DFT results

[r²SCAN] orthorhombic PtCs2O2 [Immm, No. 71]: crystallographic density D_x = 7.97 g/cm3, energy relative to competing phases = 96 meV atom⁻¹, cohesive energy (E_coh) = 3.63 eV atom⁻¹
[r²SCAN] trigonal GdLaO3 [P3m1, No. 156]: crystallographic density D_x = 7.46 g/cm3, cohesive energy (E_coh) = 6.97 eV atom⁻¹
[r2SCAN+U] rhombohedral Mn2CoCuO6 [R3, No. 146]: crystallographic density D_x = 5.66 g/cm3, total density of states (TDOS) at E_F = 0.35 per eV per atom
[r2SCAN+U] monoclinic UNiSr2O6 [C2/m, No. 12]: crystallographic density D_x = 6.92 g/cm3, energy relative to competing phases = 25 meV atom⁻¹
[r2SCAN+rVV10] rhombohedral VI2 [R-3m, No. 166]: crystallographic density D_x = 5.27 g/cm3, energy relative to competing phases = -164 meV atom⁻¹, cohesive energy (E_coh) = 3.47 eV atom⁻¹; vs lab value: VI2 (P-3m1): cohesive energy = 3.4 eV per atom (heats of formation); VI2 (β): density = 5.25 g/cm³
[r2SCAN+U] tetragonal MnCuCl4 [I-4m2, No. 119]: crystallographic density D_x = 3.23 g/cm3, total density of states (TDOS) at E_F = 0.179 per eV per atom
[r2SCAN+rVV10] rhombohedral Sr2SeS [R-3m, No. 166]: crystallographic density D_x = 4.13 g/cm3, energy relative to competing phases = 6 meV atom⁻¹, cohesive energy (E_coh) = 4.85 eV atom⁻¹
[r²SCAN] KInCr2O8 [R-3]: crystallographic density D_x = 3.73 g/cm3, energy relative to competing phases = -43 meV atom⁻¹, cohesive energy (E_coh) = 4.67 eV atom⁻¹
[r²SCAN] LaCu [Cmcm]: crystallographic density D_x = 6.77 g/cm3, energy relative to competing phases = 15 meV atom⁻¹, cohesive energy (E_coh) = 4.06 eV atom⁻¹, total density of states (TDOS) at E_F = 0.76 per eV per atom
[r²SCAN] tetragonal AlBePd2 [P4/mmm, No. 123]: crystallographic density D_x = 8.12 g/cm3, energy relative to competing phases = 47 meV atom⁻¹, cohesive energy (E_coh) = 4.60 eV atom⁻¹, total density of states (TDOS) at E_F = 0.34 per eV per atom
[r²SCAN] orthorhombic MgBaF4 [Cmcm, No. 63]: crystallographic density D_x = 4.63 g/cm3, energy relative to competing phases = 12 meV atom⁻¹, cohesive energy (E_coh) = 5.22 eV atom⁻¹; vs lab value: MgBaF4 (Cmc21): density = 4.5 g/cm³
[r²SCAN] Li6YBi3 [P-3m1]: crystallographic density D_x = 5.83 g/cm3, energy relative to competing phases = 62 meV atom⁻¹, cohesive energy (E_coh) = 2.72 eV atom⁻¹
[r²SCAN] tetragonal AcCmTl2Po4 [I-4m2, No. 119]: crystallographic density D_x = 8.96 g/cm3, cohesive energy (E_coh) = 3.51 eV atom⁻¹
[r²SCAN] cubic Tc3TaC [Pm-3m, No. 221]: crystallographic density D_x = 12.02 g/cm3, cohesive energy (E_coh) = 7.02 eV atom⁻¹, total density of states (TDOS) at E_F = 0.675 per eV per atom
[r²SCAN] orthorhombic IrTiSi [Pnma, No. 62]: crystallographic density D_x = 10.27 g/cm3, cohesive energy (E_coh) = 6.56 eV atom⁻¹, total density of states (TDOS) at E_F = 0.75 per eV per atom
[r2SCAN+rVV10] rhombohedral UBiO4 [R-3m, No. 166]: crystallographic density D_x = 10.48 g/cm3, energy relative to competing phases = -35 meV atom⁻¹, cohesive energy (E_coh) = 5.99 eV atom⁻¹
[r2SCAN+rVV10] rhombohedral ReCrMg2O6 [R3, No. 146]: crystallographic density D_x = 6.27 g/cm3, energy relative to competing phases = 75 meV atom⁻¹, cohesive energy (E_coh) = 5.63 eV atom⁻¹
[r2SCAN+U] monoclinic VCrCa2O6 [P2_1, No. 4]: crystallographic density D_x = 4.20 g/cm3
[r2SCAN+U+rVV10] monoclinic MnKF4 [C2/m, No. 12]: crystallographic density D_x = 3.22 g/cm3
[r²SCAN] Ag2Si2O5 [P21]: crystallographic density D_x = 4.54 g/cm3, cohesive energy (E_coh) = 5.28 eV atom⁻¹
[r2SCAN+rVV10] BiMgO(BO3) [Pbcn]: crystallographic density D_x = 5.82 g/cm3, energy relative to competing phases = 21 meV atom⁻¹, cohesive energy (E_coh) = 5.47 eV atom⁻¹
[GGA-PBE] Gd5Mo2O12 [C2/m]: crystallographic density D_x = 7.36 g/cm3, energy relative to competing phases = -42 meV atom⁻¹, cohesive energy (E_coh) = 6.62 eV atom⁻¹
[r²SCAN] rhombohedral Mg2PCl [R-3m, No. 166]: crystallographic density D_x = 2.36 g/cm3
[r2SCAN+rVV10] monoclinic Zr2CsSe4 [P2/m, No. 10]: crystallographic density D_x = 4.82 g/cm3, cohesive energy (E_coh) = 5.00 eV atom⁻¹, total density of states (TDOS) at E_F = 0.37 per eV per atom